First-principles data

O₇Ru₂Sr₂ in No. 227 | DFT-r2SCAN | average net Bader charge per Sr atom: 1.60 e | average net Bader charge per Ru atom: 2.13 e | average net Bader charge per O atom: -1.07 e
Ni2Rh5Pt2 in C2/m | DFT-r2SCAN | enthalpy of formation: -0.02 eV/atom
BaGe₄LaNi₂ in No. 38 | DFT-r2SCAN | wavelength at the reflectance minimum: 500 nm | reflectance at the dip: 40 %
melt-quenched amorphous ZrO₂, Rh_Zr | DFT-HSE06 (remark: this method missed its lab check; a learned potential made the glass) | site-to-site standard deviation of the vertical transition level (+1 → 0) relative to the valence band maximum: 1.17 eV | site-to-site standard deviation of the vertical transition level (0 → +1) relative to the valence band maximum: 0.12 eV | site-to-site standard deviation of the vertical transition level (0 → -1) relative to the valence band maximum: 0.27 eV | site-to-site standard deviation of the vertical transition level (-1 → 0) relative to the valence band maximum: 0.19 eV | site-to-site standard deviation of the vertical transition level (-1 → -2) relative to the valence band maximum: 0.16 eV | site-to-site standard deviation of the vertical transition level (-2 → -1) relative to the valence band maximum: 0.22 eV
AlNbPt₂ in No. 123 | DFT-PBEsol | volume: 15.0 Å³ per atom
Y₃Sc₂Al₃O₁₂ garnet, evaluated at temperature T = 300 K | DFT-r2SCAN | size of cubic forces relative to harmonic forces in per cent for classical thermal motion: 14 | 4ph percentage of the scattering rate of heat-carrying modes: 3 | percentage of lattice thermal conductivity from wave-like tunnelling: 20
Fe₅Ni₆Pd in No. 65, -1.5% strain applied along the [100] axis | vdW-DF2 | net magnetization: 1.37 μ_B/atom
Tm4O4(BO3)Cl in P21/c, Mg on Tm's site, site 4e at 0.32 0.61 0.78 | r²SCAN with HSE06 band edges (remark: further charges may be stable) | FWHM at room temperature of the luminescence from electron capture by a centre of charge 0: 0.78 eV
Ca₃S₄Y in No. 47 | DFT-r2SCAN | lightness (L*): 29 | CIELAB a*: -4 | CIE 1976 b* coordinate: -16 | C* value in CIELAB color space: 17
BYNO in No. 201 | DFT-r2SCAN | enthalpy of formation: -3.40 eV/atom
Ag₃In in No. 194 | MS-PBEl | near-Fermi-level density of states (DOS, window half-width ≈ 0.2 eV): 0.298 states/eV per atom
BaCuSi₃Y in No. 69 | DFT-r2SCAN | wavelength at the reflectance minimum: 580 nm | reflectance at the dip: 42 %